Computed values

compound	space group	system	theory	remark	result	experiment
tetragonal Hf<sub>4</sub>CuP	P4/mcc	-	r2SCAN meta-GGA	-	elastic shear modulus 59.4 GPa; Young's modulus E 156 GPa; Poisson's ratio (μ) 0.32; crystallographic density D<sub>x</sub> 12.4 g/cc; K 142 GPa; A<sub>U</sub> 0.19	-
orthorhombic CaGa<sub>2</sub>S<sub>4</sub>	Fddd	calculated at 600 K	r2SCAN meta-GGA	-	percentage ratio of third-order to harmonic forces under classical thermal sampling 24; percentage contribution of four-phonon processes to the scattering of heat-carrying phonons 10; coherences' conductivity κ<sub>C</sub> as a percentage of total lattice thermal conductivity 32	-
amorphous Ge26As5Te44Se25	-	-	r²SCAN with HSE06's shift	a learned potential made the glass	refractive index at 1550 nm 3.698	-
orthorhombic YZrZn	Cmcm	-	r2SCAN meta-GGA	-	N_4d(E<sub>F</sub>) of Y in states/(eV·Y atom) 0.78; N_4d(E<sub>F</sub>) of Zr in states/(eV·Zr atom) 1.16; N_3d(E<sub>F</sub>) of Zn in states/(eV·Zn atom) 0.014	-
monoclinic Y<sub>2</sub>NiPd	P2<sub>1</sub>/m	-	r2SCAN meta-GGA	-	Ni–Ni nearest-neighbor distance 2.64 angstrom; shortest Y–Ni bond length 2.78 angstrom; Pd–Pd nearest-neighbor distance 2.82 angstrom	-
triclinic BaSiB<sub>2</sub>Se<sub>6</sub>	P1	neutral Ba vacancy (V<sub>Ba</sub>), barium chemical potential at its upper limit	r2SCAN meta-GGA	-	net magnetic moment change Δμ 0.0 Bohr magnetons	-
Fd-3m ZnCr2O4(111) on P63/mmc InGaO3(0001)	-	-	r²SCAN+rVV10	-	work of interfacial separation 1.28 J m⁻²; minimum atom–atom distance between film and substrate 1.76 angstrom; interfacial dipole 1.20 eV	-
hexagonal Zr<sub>3</sub>SiB<sub>5</sub>	P-62m	-	r2SCAN meta-GGA	-	computed energy gap 0.00 eV	-
cubic TiW<sub>3</sub>Fe<sub>4</sub>	Im-3m	j: 0.57, double counting: fixed, bands: r2scan, kelvin: 600	r²SCAN+DMFT at 600 K with J = 0.57 eV and a fixed double counting, paramagnetic	-	DMFT gap in the paramagnetic phase 0.0 eV; maximum persistent local moment μ<sub>loc</sub> (one Cartesian component, paramagnetic DMFT) 0.88 Bohr magnetons	-
monoclinic Sr<sub>2</sub>Fe<sub>2</sub>P<sub>2</sub>N	C2/m	-	r2SCAN meta-GGA	-	avg. spin mag. moment per Fe (own + induced) 3.27 Bohr magnetons	-
monoclinic La<sub>2</sub>Al<sub>2</sub>Ge<sub>3</sub>	C2/m	-	r2SCAN meta-GGA	-	unscreened plasma frequency 2.38 eV; root-mean-square Fermi velocity 3.17 ×10⁵ m/s; electrical resistivity times electron MFP 30.1 ×10⁻¹⁶ Ω m²; ω<sub>p</sub>,min 1.99 eV; maximum Drude plasma frequency 2.76 eV; ρ<sub>0λ</sub> along the best axis 23.3 ×10⁻¹⁶ Ω m²	-
rhombohedral Ba<sub>3</sub>CaY<sub>3</sub>Te<sub>8</sub>	R-3m	-	r²SCAN+rVV10	-	hyperbolic bandwidth 0.00 eV; average interband ε₂ between 800 and 2500 nm 0.41	-
tetragonal Li<sub>2</sub>SrPaF<sub>8</sub>	I-4	-	HSE06 hybrid DFT	-	max. abs. magnetic moment per Pa atom (within atomic spheres) 0.82 Bohr magnetons	-
hexagonal ZrPd<sub>2</sub>Sb	P6<sub>3</sub>/mmc	-	DFT (PBEsol)	-	computed energy gap 0.00 eV	-
tetragonal Ba<sub>4</sub>Hf<sub>3</sub>S<sub>10</sub>	I4/mmm	(100) facet, outermost layer Ba<sub>4</sub>Hf<sub>3</sub>S<sub>10</sub>, subsurface Ba<sub>4</sub>Hf<sub>3</sub>S<sub>10</sub>	r²SCAN+rVV10	-	surface energy 0.67 J m⁻²	-
B1 YSe	-	spin-unpolarized	r2SCAN meta-GGA	-	computed energy gap 0.00 eV	YSe (Fm-3m): band gap = 0 eV (a metal, no gap)
monoclinic ZnAsP	Cm	-	vdW-DF3-opt2	-	density of electronic states g(E) within roughly 0.2 eV on either side of the Fermi level 0.348 states/eV per atom; mean Fermi speed 8.433 10⁵ m/s	-
orthorhombic Sc<sub>3</sub>Pd	Cmcm	-	PET-OMat-S (machine-learned potential)	without LO-TO splitting	highest Γ-point phonon frequency 214 cm^-1	-
rhombohedral Ca<sub>3</sub>NiMnO<sub>6</sub>	R-3c	calculated at 300 K	r²SCAN+U	-	phonon thermal conductivity (κ<sub>ph</sub>) 4.8 W/mK; κ<sub>L</sub> (isotopically pure) 4.8 W/mK; lattice thermal conductivity at a crystallite size of 100 nm 3.7 W/mK; phonon thermal diffusivity 1.7 mm²/s; C<sub>V</sub> per unit volume 2.87 MJ/(m³ K); heat-capacity-weighted anharmonic linewidth (% of frequency) 2.5	-
trirutile-type Bi<sub>2</sub>MgO<sub>6</sub>	-	positive charge carriers (holes)	r²SCAN + SOC	The undoped crystal's own electrons and holes change the coefficient by 10 μV/K or more up to 10¹⁹ per cm³ at 300 K, up to 10²⁰ at 600 K and up to 10²⁰ at 900 K, and the second set's often at heavier doping and lower temperature too. Those values, of which some even have their sign reversed, hang on the gap, and on giving electrons and holes the same relaxation time. r2SCAN usually makes a gap too narrow. HSE06 gives these bands a gap of 1.09 eV	largest ratio of power factor to scattering time at 600 K 13 ×10¹⁰ W/(m K² s); largest ratio of power factor to scattering time at 900 K 20 ×10¹⁰ W/(m K² s)	-
trigonal Hf<sub>3</sub>CrAl<sub>3</sub>Ge<sub>2</sub>	P31m	neutral Hf vacancy (V<sub>Hf</sub>), 27-atom cell, μ<sub>i</sub> = μ<sub>i</sub>(pure element)	AM05	doubtful: it includes the strain energy of another functional's geometry	energy of formation 2.66 eV	-
monoclinic Ag<sub>2</sub>IF·H<sub>2</sub>O	P2<sub>1</sub>	-	r²SCAN+rVV10	-	splitting of the top two valence bands 0.24 eV	-
monoclinic CaMoN<sub>3</sub>	C2/m	negative charge carriers (e⁻)	HSE06 + SOC	-	largest ratio of power factor to scattering time at 300 K 21 ×10¹⁰ W/(m K² s); largest ratio of power factor to scattering time at 600 K 35 ×10¹⁰ W/(m K² s); largest ratio of power factor to scattering time at 900 K 37 ×10¹⁰ W/(m K² s)	-
tetragonal Ni<sub>2</sub>HfGe<sub>2</sub>	I4/mmm	-	MS0	-	density of electronic states g(E) within roughly 0.2 eV on either side of the Fermi level 0.499 states/eV per atom	-